{"compound": "Cu3AsSe4", "space_group": "P-43m, No. 215", "method": "DFT (LDA)", "unit cell volume [Å³]": 165.9, "number of formula units Z": 1, "volume per atom [Å³]": 20.74}
{"compound": "Pb2TiO4", "space_group": "P4/nmm", "method": "r²SCAN+rVV10", "unit cell volume [Å³]": 236.3, "number of formula units Z": 2, "volume per atom [Å³]": 16.88}